Computed values

r²SCAN+rVV10 gives GeLa8Sb3Te4 [R-3m, No. 166] a unit cell volume (hexagonal axes) of 1627 Å³, a number of atoms in the cell of 48 and a volume per atom of 33.90 Å³. r²SCAN+rVV10 gives Zr2Co2Sn intermetallic [P4/mbm, No. 127] a unit cell volume of 166.0 Å³, a number of formula units Z of 2 and a volume per atom of 16.60 Å³. PET-OMat-S (machine-learned potential) predicts that Ba2IrNiO6 (barium iridium nickel oxide) [Fm-3m, No. 225] has a unit cell volume of 542.7 Å³, a number of formula units Z of 4 and a volume per atom of 13.57 Å³. MACE-MPA-0 (machine-learned potential) gives ordered Ba0.5Sr0.5TiO3 [Imm2, No. 44] a unit cell volume of 258.2 Å³ and a number of atoms in the cell of 20. PBEsol gives Pb2ZnN2 [I4/mmm] a unit cell volume of 179.5 Å³ and a number of formula units Z of 2. r2SCAN gives Sc2AgGa intermetallic [Fm-3m, No. 225] a unit cell volume of 310.6 Å³, a number of formula units Z of 4 and a volume per atom of 19.41 Å³. r²SCAN+D3(BJ) gives In2Al3Ga3Te4S4 [Cm] a unit cell volume (32 atoms) of 863.2 Å³. r2SCAN predicts that Ca5CAs2 [Pbam] has a unit cell volume (16 atoms) of 383.8 Å³. PBE predicts that LiCr2F6 (lithium chromium fluoride) [R3, No. 146] has a unit cell volume (hexagonal axes, 27 atoms) of 328.1 Å³ and a volume per atom of 12.15 Å³. r²SCAN+rVV10 gives Li5Yb2BiSb2 (lithium ytterbium bismuth antimonide) [I4mm, No. 107] a unit cell volume (20 atoms) of 433.0 Å³. r²SCAN+D3(BJ)-ATM gives ZrSn5Ga2O2 [Amm2] a unit cell volume (20 atoms) of 405.7 Å³. PBEsol predicts that Sn2GePb5 [P3m1] has a unit cell volume of 593.7 Å³, a number of formula units Z of 2 and a volume per atom of 37.11 Å³.